Computed values

CoO(100) [Fm-3m]/Rh2S3(100) [Pbcn]; r²SCAN+rVV10 with HSE06 band edges; valence-band edge of the film above that of the substrate -0.67 eV; conduction-band edge of the film above that of the substrate 1.80 eV